Computed values

formula & symmetry & functional & result \\
\hline
Pd3Au8 & C2/m & DFT-r2SCAN & cell volume 368.5 Å³; number of atoms in the cell 22 \\
TiS$_2$ & #160 & rev-vdW-DF2 & volume of the conventional unit cell (hexagonal axes, 9 atoms) 169.4 Å³; volume per atom 18.83 Å³ \\
beta′-AgZn & - & DFT-PBEsol & unit cell volume (2 atoms) 30.33 Å³ \\
RbPoO$_2$(OH) & #2 & DFT-r2SCAN & conventional cell volume 203.8 Å³; number of atoms in the cell 12; volume per atom 16.98 Å³ \\
Pr3NbSb5 & P63/mcm & r2SCAN+rVV10 & conventional cell volume 487.1 Å³; number of atoms in the cell 18 \\
PdCuAl$_2$ & #225 & DFT-PBEsol & unit-cell volume 216.2 Å³; number of atoms in the cell 16 \\
PbGe5 & I-4m2 & DFT-r2SCAN & volume of the unit cell (12 atoms) 307.5 Å³ \\
Hf3Rh4Ni & P4/mmm & DFT-r2SCAN & cell volume (8 atoms) 126.8 Å³ \\
CdZn$_3$Te$_4$ & #160 & SevenNet-l3i5 (machine-learned potential) & unit cell volume (hexagonal axes) 748.8 Å³; number of formula units Z 3; volume per atom 31.20 Å³ \\
LaAuSb2 & P4/nmm & PET-OMat-S (machine-learned potential) & cell volume V (Z = 2) 211.7 Å³ \\
Ba$_7$La$_6$Mg$_{16}$Au$_{18}$Te$_{13}$ & #123 & DFT-PBEsol & conventional cell volume (60 atoms) 1551 Å³; volume per atom 25.85 Å³ \\
rock-salt SnSb & Fm-3m & DFT-r2SCAN & unit-cell volume 231.0 Å³; number of atoms in the cell 8; volume per atom 28.87 Å³ \\
BeCd2HgSe4 & Pmm2 & DFT-PBEsol & volume of the conventional unit cell (8 atoms) 200.5 Å³; volume per atom 25.07 Å³ \\
rhombohedral Bi & R-3m & DFT-PBE & cell volume V (hexagonal axes) 221.0 Å³; number of atoms in the cell 6 \\
Li$_3$VO$_4$ & #121 & AM05 & cell volume 172.7 Å³; number of atoms in the cell 16 \\
KBrF & #139 & SevenNet-0 (machine-learned potential) & unit cell volume (12 atoms) 308.1 Å³ \\
akimotoite (MgSiO3) & R-3 & RPBE & unit-cell volume (hexagonal axes) 278.7 Å³; number of atoms in the cell 30 \\
In5PAs3Sb & Imm2 & PET-OMAD-S (machine-learned potential) & cell volume 576.8 Å³; number of formula units Z 2 \\
MgAu3 & Cmmm & DFT-PBE & cell volume 141.8 Å³; number of atoms in the cell 8 \\
Li2CeN2 & P-3m1 & r2SCAN+rVV10 & unit-cell volume 59.75 Å³; number of formula units Z 1 \\
SrMgZn$_2$Ge$_2$ & #12 & DFT-r2SCAN & cell volume (Z = 2) 249.6 Å³ \\
HfTiSe4 & C2/c & SCAN+rVV10 & unit cell volume (24 atoms) 566.9 Å³ \\
RhPt5 & C2/m & optPBE-vdW & unit cell volume 187.3 Å³; number of formula units Z 2 \\
Tl$_2$Pt$_3$S$_4$ & #12 & r2SCAN+rVV10 & unit cell volume 399.4 Å³; number of formula units Z 2 \\
RuNi2Ge3 & P4/mmm & DFT-PBEsol & unit cell volume (6 atoms) 77.20 Å³ \\
Zr2C & P-3m1 & DFT-HSE06 & unit cell volume 51.88 Å³; number of atoms in the cell 3; volume per atom 17.29 Å³ \\
AuAsS & #4 & r2SCAN+rVV10 & unit cell volume (Z = 2) 134.8 Å³ \\
RbZr$_2$Pd$_2$As$_3$ & #115 & r2SCAN+rVV10 & cell volume (Z = 1) 189.4 Å³ \\
BaAgSeF & P4/nmm & vdW-DF3-opt1 & unit cell volume (Z = 2) 173.1 Å³ \\
3C-SiC & - & RPBE & volume of the unit cell 85.07 Å³; number of atoms in the cell 8; volume per atom 10.63 Å³ \\
FeCo & #62 & MACE-MPA-0 (machine-learned potential) & unit-cell volume 92.74 Å³; number of atoms in the cell 8 \\
Re$_8$OsPt & #164 & DFT-r2SCAN & volume of the unit cell (40 atoms) 584.8 Å³ \\